{"compound": "CuGeAsTe", "space_group": "Pca21", "method": "r²SCAN", "cell volume (16 atoms) [Å³]": 388.8, "volume per atom [Å³]": 24.30}
{"compound": "UPdAs", "space_group": "P63/mmc", "method": "r²SCAN", "unit cell volume [Å³]": 127.0, "number of formula units Z": 2}
{"compound": "alpha-quartz silicon dioxide", "space_group": "P3221", "method": "r²SCAN", "conventional cell volume [Å³]": 113.9, "number of atoms in the cell": 9}
{"compound": "dizirconium silicide", "space_group": "I4/mcm", "method": "r²SCAN", "unit cell volume [Å³]": 232.8, "number of formula units Z": 4, "volume per atom [Å³]": 19.40}